Within r2SCAN meta-GGA, Sr4IrZn3 (Pmm2) is found to have an interband ε2 (3 eV) of 6.4 and an interband ε2 (5 eV) of 3.1. Within r2SCAN meta-GGA, Ru2TaSi (I4/mmm) is found to have an interband ε2 (3 eV) of 29 and an interband ε2 (5 eV) of 16. MnFe (P-3m1) was studied in r2SCAN meta-GGA, where its interband ε2 (3 eV) equals 15 and its interband ε2 (5 eV) equals 5.8. Within r2SCAN meta-GGA, AgInGaSn (Pmm2) is found to have an interband ε2 (0.5 eV) of 97, an interband ε2 (0.75 eV) of 78, an interband ε2 (1 eV) of 57, an interband ε2 (1.25 eV) of 53, an interband ε2 (1.5 eV) of 43 and an interband ε2 (2 eV) of 20.